Benchmark for rock-salt KCl

Entropy at 300 K. Experiment gives 82.59 J/(mol K) (standard entropy, sylvite, 298 K) and 82.55 J/(mol K) (standard entropy, cubic). Calculations give 84.2 J/(K mol KCl) with PET-OMAD-S (machine-learned potential), 82.82 J/(K mol KCl) with GGA-PBEsol, 85.36 J/(K mol KCl) with GGA-PBE and 77.94 J/(K mol KCl) with DFT-LDA.

Longitudinal speed of sound. Experiment gives 3.92 km/s (300 K, isotropic average from single-crystal constants), 3.947 km/s (rock salt, single crystal, 298 K, Hill average of single-crystal elastic constants, ultrasonic pulse) and 3.915 km/s (NaCl structure, polycrystal, derived from elastic constants and density, VRH average). Calculations give 3.85 km/s with revPBE+D3, 4.06 km/s with MS2, 3.64 km/s with revPBE, 3.78 km/s with AM05, 4.011 km/s with PBE+D3(BJ), 3.97 km/s with GGA-PBEsol, 4.12 km/s with r2SCAN+D4, 4.077 km/s with r²SCAN, 3.899 km/s with PET-OMAD-S (machine-learned potential), 4.18 km/s with rVV10, 3.398 km/s with SevenNet-0 (machine-learned potential), 4.13 km/s with vdW-DF3-opt2, 3.888 km/s with GGA-PBE and 4.275 km/s with DFT-LDA.

Cohesive energy. Experiment gives 154.6 kcal/mol, or 3.352 eV per atom, 153.1 kcal/mol, or 3.32 eV per atom (298 K) and 3.24 eV per atom. Calculations give 3.387 eV/atom with AFQMC, 3.15 eV/atom with GGA-PBE, 3.35 eV/atom with diffusion Monte Carlo on cohesion (with LDA's fixed nodes), 3.41 eV/atom with r2SCAN+rVV10, 3.31 eV/atom with r²SCAN and 3.384 eV/atom with AFQMC on cohesion (with the RPA's size correction).